Si6O11S2 [#5] by r2SCAN -> unit-cell volume 613.7 Å³, number of formula units Z 2